At the r2SCAN+rVV10 level, orthorhombic Y6FeSb2 [Pmm2] shows a unit-cell volume (18 atoms) of 490.0 Å³.